Computed values

## clinopyroxene MgGeO₃ (space group C2/c, #15)
r2SCAN shifted to the HSE06 gap results
long-wavelength index of refraction: 1.75
high-frequency dielectric constant: 3.05
589 nm refractive index: 1.77
long-wavelength birefringence: 0.021
double refraction for 589 nm light: 0.020
Vd: 50
experimental value: MgGeO3 (phase not stated): refractive index = 1.755 (at 589 nm, middle principal value)

## KH₂PO₄ (space group P1̄, #2)
r2SCAN shifted to the HSE06 gap results
long-wavelength index of refraction: 1.51
high-frequency dielectric constant: 2.28
589 nm refractive index: 1.52
long-wavelength birefringence: 0.052
double refraction for 589 nm light: 0.054
Vd: 87
experimental value: KH2PO4 (I-42d): electronic permittivity = 2.16 (single crystal, at 500 nm, along c, square of index near 500 nm, not long-wavelength limit), size of the birefringence = 0.041 (single crystal, at 589 nm, negative uniaxial); KH2PO4 (phase not stated): refractive index = 1.5095 (at 589 nm, tetragonal)

## C₁₃H₉CdN₅S₅ (space group P1̄, #2)
r2SCAN+rVV10 shifted to the HSE06 gap results
long-wavelength index of refraction: 1.89
high-frequency dielectric constant: 3.58
589 nm refractive index: 1.96
long-wavelength birefringence: 0.231
double refraction for 589 nm light: 0.259
Vd: 17

## KCaScCl₆ (space group P3̄1c, #163)
r2SCAN+rVV10 shifted to the HSE06 gap results
long-wavelength index of refraction: 1.66
high-frequency dielectric constant: 2.76
589 nm refractive index: 1.69
long-wavelength birefringence: 0.014
double refraction for 589 nm light: 0.015
Vd: 38